Computed values

compound  space group  method  result
AuNi  No. 123  GGA-PBE  volume of the conventional unit cell 28.75 Å³; number of formula units Z 1; volume per atom 14.38 Å³
Sn$_2$SeTe  No. 166  GGA-PBEsol  volume of the conventional unit cell (hexagonal axes) 686.4 Å³; number of formula units Z 6
Li$_2$LaCeSe$_4$  No. 10  r2SCAN+rVV10  volume of the conventional unit cell 202.6 Å³; number of formula units Z 1
ordered InSb$_{0.25}$As$_{0.75}$  No. 215  GGA-PBE  volume of the conventional unit cell 250.5 Å³; number of atoms in the cell 8
TaW  No. 65  PET-MAD-S 1.6 (machine-learned potential)  volume of the conventional unit cell 67.45 Å³; number of atoms in the cell 4; volume per atom 16.86 Å³
YMnFeSi$_2$  No. 119  r²SCAN  volume of the conventional unit cell (Z = 2) 159.1 Å³
Zr2AuNiCu2In2  P-4m2  HSE  volume of the conventional unit cell (Z = 1) 135.5 Å³
C$_{12}$H$_{12}$N$_2$O$_2$S  No. 2  r2SCAN+rVV10  volume of the conventional unit cell (Z = 2) 544.6 Å³
K$_2$TcBr$_6$  No. 225  r²SCAN  volume of the conventional unit cell (Z = 4) 1135 Å³; volume per atom 31.53 Å³
BiGa$_2$Se$_4$  No. 126  r2SCAN+rVV10  volume of the conventional unit cell (28 atoms) 754.0 Å³
ScHfTi2N4  P63/mmc  r²SCAN  volume of the conventional unit cell 166.7 Å³; number of atoms in the cell 16; volume per atom 10.42 Å³
CuVN$_2$  No. 122  r2SCAN+rVV10  volume of the conventional unit cell 172.3 Å³; number of formula units Z 4
FeInZr$_2$AsO$_5$  No. 14  r²SCAN  volume of the conventional unit cell (40 atoms) 578.0 Å³; volume per atom 14.45 Å³
Ti3Te7  P-3  r2SCAN+rVV10  volume of the conventional unit cell (20 atoms) 558.8 Å³; volume per atom 27.94 Å³
RhIrZn$_2$  No. 8  r²SCAN  volume of the conventional unit cell (Z = 2) 109.7 Å³; volume per atom 13.71 Å³
HfCoGa  P-62m  r²SCAN  volume of the conventional unit cell (Z = 3) 135.7 Å³